Computed values

Compound & Symmetry & Method & Result \\
\hline
Cs3FeO3 & P2_1/c & r2SCAN meta-GGA & density 5.02 g/cm³; signed distance to the hull of all other phases (positive above) -2 meV/atom; cohesive energy E_c 3.73 eV per atom \\
MgSc6Te8 & Fm-3m & r2SCAN+rVV10 & Bader volume averaged over Mg sites 6.5 Å³; Bader volume averaged over Sc sites 12.3 Å³; Bader volume averaged over Te sites 39.9 Å³ \\